Experiment gives VScO4 (I41/amd) a density of 3600 kg/m³. r2SCAN+U predicts that zircon-type VScO4 has a density of 3.77 g/cm³ and a formation energy with respect to competing phases of -53 meV/atom.
PET-OMAD-S (machine-learned potential) gives NaGeAs in P63mc an atomic volume of 23.2 Å3/atom.
r2SCAN meta-GGA predicts that Mn6Mg2CN in P4/mmm has a shear modulus of 78 GPa and a Young's modulus of 187 GPa.
r2SCAN meta-GGA predicts that BaCu6Al12 in R-3m has a barium 5p occupation number per atom of 6.0, a DOS-weighted average of E − EF over occupied Ba 5p states of -14.16 eV, a copper 3d occupation number per atom of 9.7, a DOS-weighted average of E − EF over occupied Cu 3d states of -4.33 eV, an aluminum 3p occupation number per atom of 2.4 and a DOS-weighted average of E − EF over occupied Al 3p states of -4.04 eV.
LDA (VWN) predicts that HfPdNiAl in P-6m2 has a density of electronic states g(E) within roughly 0.2 eV on either side of the Fermi level of 0.606 states/eV per atom.
r2SCAN+rVV10 with HSE06 band edges predicts that silicon at the phosphorus position (Si_P) in monoclinic GeP (crystallographic site 4i, (x, y, z) = (0.34, 0, 0.32)) has a (0/-1) thermodynamic transition level above the valence band edge of 0.04 eV and a (0/-1) thermodynamic transition level below the conduction band edge of 1.08 eV.
r2SCAN+rVV10 shifted to the HSE06 gap predicts that C18H22CuN4O8S2 in P-1 has a calculated absorption onset relative to the band gap of 1.21 eV, an E_onset (direct absorption, α = 10/μm) of 4.48 eV, a direct optical absorption coefficient α at λ = 589 nm of 0.00 per μm and a theoretical maximum power conversion efficiency of a 0.5 μm thick solar cell from direct absorption of 1.5 %.
r2SCAN meta-GGA predicts that neutral niobium on the tantalum site (Nb_Ta) in ordered Ta0.125Nb0.875 in I4/mmm (Ta-rich environment, 32 atoms per supercell) has a formation energy E_f of -0.02 eV.